Calculated properties

Crystal; Symmetry; Method; Site moments (Al) [μB]; Site moments (V) [μB]
AlCr2VS6; R3; r2SCAN; 0.04; 1.72